First-principles data

Crystal  Space group  System  Theory  Remark  E_surf [J m-2]
Y3MnB7  Cmcm  (100) surface, ending in Y3MnB7 over Y3MnB7  r2SCAN  -  2.3
Zn3O9S2(310) surface  #15  -  r2SCAN+rVV10  -  0.7
ReYN3(121) surface  #62  -  r2SCAN  -  1.3
BiIrSe(100) surface  #14  film 12.7 angstroms in thickness  PET-MAD-S 1.6 (machine-learned potential)  -  1.0
AlMn4Si3(11-20) surface  #146  -  r2SCAN  -  1.9
SrCaGe  P4/nmm  (100) surface, 22.0 Å film  PBEsol+D3(BJ)  doubtful: it includes the strain energy of another functional's geometry  0.9
ordered Ga0.4Al0.6As0.6Sb0.4(100) surface  #44  film 4.1 angstroms in thickness  PBEsol  -  0.6
YSr4Ba11O16(100) surface  #139  -  r2SCAN  -  0.4
ZnFe4Hf5(101) surface  #123  film 12.2 angstroms in thickness  PBEsol  -  2.8
NbCu2  P63/mmc  (10-10) surface, 12.5 Å film  PBEsol  -  2.2
CaNi4B  P6/mmm  (10-11) surface, no spin  r2SCAN  -  1.9
SiB4CP4  Cm  (100) surface  r2SCAN+rVV10  -  2.5
ThCr2Si2-type Pd2SrSb2(103) surface  -  -  r2SCAN+rVV10  -  0.7
MoZr4Ge3(112) surface  #140  -  r2SCAN  -  1.9
Cu5Ni5Y2(013) surface  #47  without spin polarization  RPBE  -  1.4
Ca5LaGe3  Imm2  (031) surface  r2SCAN  -  0.6
HfIn7Ag8Te8Se8(010) surface  #5  -  r2SCAN+rVV10  -  0.4
Si17As12(100) surface  #216  -  r2SCAN  -  0.5
SrZn2N2  P-3m1  (20-21) surface  r2SCAN  -  0.8
huntite CaMg3C4O12(01-12) surface  -  terminated by a half-occupied layer of O over MgC, a half-occupied layer of O and O  r2SCAN  -  0.8
CuRhO2  P63/mmc  (10-12) surface  r2SCAN+U  -  1.5
SnPbYGe(041) surface  #63  -  r2SCAN  -  0.5
Al2InN3(100) surface  #36  -  r2SCAN  -  1.9
AgTe5(011) surface  #63  -  r2SCAN+rVV10  -  0.4
MoHfO4(100) surface  #65  film 6.7 angstroms in thickness  r2SCAN+rVV10  doubtful: it includes the strain energy of another functional's geometry  1.3
Ca3STe2(10-10) surface  #194  film 3.7 angstroms in thickness  r2SCAN  -  0.7
L12 MnNi3  Pm-3m  (110) surface  r2SCAN  -  2.5
BiSbTe4  P3m1  (10-16) surface  r2SCAN  -  0.3
Cu2Sb-type AlMnGe(111) surface  -  -  r2SCAN  -  1.2
Th2CrN3(015) surface  #71  -  r2SCAN  -  1.7
SrHfO3  Pnma  (100) surface, ending in 2 O over SrO  r2SCAN  -  1.5
Zr3P(112) surface  #63  -  r2SCAN  -  1.9